DFT results

Within GGA-PBEsol, BaCaHg (I4mm) (wavelength: 532, thickness: 10) is found to have a chroma C* of 5, a share of sunlight that a flat surface absorbs of 37 %, a transmittance of daylight through a film 10 nm thick of 41 %, a width of the hyperbolic range of photon energy of 0.00 eV and a contrast of the reflectance between polarisations at 532 nm of 6 points.
Within r2SCAN meta-GGA, As2 Pd1 (No. 58) (wavelength: 633, thickness: 10) is found to have a chroma C* of 3, a share of sunlight that a flat surface absorbs of 44 %, a share of daylight that a film 10 nm thick passes of 17 % and a width of the hyperbolic range of photon energy of 0.00 eV.